First-principles data

* CrGeO4H (space group P2_1): r2SCAN net moment 0.0 μB/atom
* Sr2LaN2 (space group R-3m): r2SCAN net moment 0.0 μB/atom
* RuCrSb6 (space group C2/m): r²SCAN+rVV10 net moment 0.4 μB/atom
* MnFePt2Ni4 (space group Pmm2), +1.6% biaxial strain in the (001) plane, other dimensions held: r2SCAN net moment 1.3 μB/atom
* Ni3PtO6 (space group R3): TM net moment 0.0 μB/atom
* Al2Mn3PdZr2 (space group P3m1): LDA net moment 1.0 μB/atom
* NiCo2Fe6Si3 (space group Imm2): SOGGA11 net moment 1.3 μB/atom
* NiMnZr4P2 (space group Pm): r2SCAN net moment 0.0 μB/atom
* La2SnSb (space group Cmcm): r²SCAN+rVV10 net moment 0.0 μB/atom
* ThPuO4 (space group R-3m): r²SCAN+U net moment 0.7 μB/atom
* Sr3YFeO6 (space group R-3c): r²SCAN+U net moment 0.0 μB/atom
* YZrFe4 (space group F-43m): r2SCAN net moment 1.2 μB/atom
* LuSc6Se8 (space group P63mc): r2SCAN net moment 0.0 μB/atom
* PuAcK2O6 (space group P2_1/c): r2SCAN net moment 0.0 μB/atom
* W2Ni8Pt (space group C2/m): r2SCAN net moment 0.0 μB/atom
* NaUF5·H2O (space group P21/c): r²SCAN+U net moment 0.0 μB/atom
* FeTa2WO6F6 (space group R-3): r²SCAN+U+rVV10 (remark: the magnetic order is undecided) net moment 0.2 μB/atom
* CoCaSb2, (101) film, approximately 8 Å thick, indexed in the unit cell of the ordered structure: LDA net moment 0.0 μB/atom
* FeMn2O5 (space group Cmcm): r²SCAN+U net moment 0.2 μB/atom
* BiYTe (space group P3m1): r²SCAN+rVV10 net moment 0.0 μB/atom
* PdCaIO6 (space group P-31c): r2SCAN net moment 0.0 μB/atom
* Fe4CoRh (space group F-43m): MS-B86bl net moment 2.0 μB/atom
* FeRuTi2O6 (space group Cm): PBEsol net moment 0.4 μB/atom
* Bi2MgO2F4 (space group P21/c): HSE06 net moment 0.0 μB/atom